Simulation summary

orthorhombic HgZnSe₂ (mercury zinc selenide) (space group Pna2₁, #33), Va_Se defect, Wyckoff position 4a at (0.1, 0.14, 0.61), chemical potentials most favourable to the defect / r2SCAN+rVV10 with HSE06 band edges (remark: further charges may be stable) / defect formation enthalpy with the Fermi energy at midgap: 1.47 eV
cubic intermetallic RhCo₇ (space group Fm3̄m, #225), lattice fixed to that of RhCu₇ / DFT (LDA) / magnetic moment: 1.5 μB per atom
orthorhombic CsLiAg₂Br₄ (cesium lithium silver bromide) (space group I222, #23) / r2SCAN+rVV10 / m_e*: 0.48 mₑ
tetragonal intermetallic TaRhPt₂ (space group P4/mmm, #123) / DFT (r2SCAN) / imaginary part of the interband dielectric function at 0.5 eV: 20 / imaginary part of the interband dielectric function at 0.75 eV: 29 / imaginary part of the interband dielectric function at 1 eV: 44 / imaginary part of the interband dielectric function at 1.25 eV: 34 / imaginary part of the interband dielectric function at 1.5 eV: 23 / imaginary part of the interband dielectric function at 2 eV: 35
YGaSn2 (space group I4/mmm) / DFT (r2SCAN) / L*: 88 / a* coordinate in CIELAB color space: -3 / CIELAB b*: -1 / C*_ab: 3
orthorhombic intermetallic Y₆CoNi (space group Pmc2₁, #26) / DFT (r2SCAN) / magnetic moment: 0.1 μB per atom
trigonal Ba₃NpTi₂O₉ (barium neptunium titanium oxide) (space group P3̄m1, #164) / DFT (r2SCAN) / electron effective mass for density of states calculations: 3.0 mₑ / effective DOS N_c (T = 300 K): 1.3e+20 cm^-3 / E(next same-spin CB) − E(lowest CB): 0.00 eV / effective mass of holes: 11 mₑ / DOS effective mass m*_DOS (holes): 14 mₑ / effective density of states for holes at room temperature: 1.3e+21 cm^-3
YCo4B4 (space group P42/nmc) / DFT (r2SCAN) / bulk modulus K: 235 GPa
orthorhombic intermetallic NpPd₂Au₃ (space group Imm2, #44) / DFT (r2SCAN) / ρλ product along the least favorable axis: 42.3 ×10⁻¹⁶ Ω m²
rhombohedral Tl₄La₃NpS₈ (thallium lanthanum neptunium sulfide) (space group R3̄m, #166) / r2SCAN+rVV10 shifted to the HSE06 gap / refractive index for 589 nm light polarised normal to the c axis: 2.77 / index of refraction for c-polarized light (589 nm): 2.64
rhombohedral Bi₂AlCrO₆ (bismuth aluminum chromium oxide) (space group R3, #146), at a temperature of 300 K / r2SCAN+U / cubic force at classical thermal amplitudes (% of harmonic): 14 / percentage of the inverse lifetime of heat-carrying phonons due to four-phonon collisions: 15 / percent of lattice heat conduction due to interband phonon tunneling: 12
tetragonal HfTi₂Pd₄Sb₄ (hafnium titanium palladium antimonide) (space group I4̄2m, #121) / DFT (r2SCAN) / bandgap pressure coefficient α_P: 6.5 meV/GPa / theoretical dE_g/d ln V: -0.75 eV / theoretical hydrostatic deformation potential of the lowest direct gap (dE/d ln V): -0.99 eV / K: 116 GPa